At the DFT-r2SCAN level, tetragonal Ba2Mn3Bi2O2 [I4/mmm] shows an energy above the convex hull of 34 meV atom⁻¹, an atomisation energy per atom of 4.04 eV per atom, a N(EF) of 0.09 per eV per atom, an unenhanced Sommerfeld coefficient γ of 1.98 mJ/(mol K²), a D_calc of 7.19 g cm⁻³ and a ΔEf with SOC of -1.352 eV per atom.

At the DFT-r2SCAN level, tetragonal YAu2Zn9 [I4_1/amd] shows an energy above the convex hull of 0.0 meV atom⁻¹, an atomisation energy per atom of 2.33 eV per atom, a N(EF) of 0.23 per eV per atom, an unenhanced Sommerfeld coefficient γ of 6.5 mJ/(mol K²), a D_calc of 9.27 g cm⁻³ and a ΔEf with SOC of -0.321 eV per atom.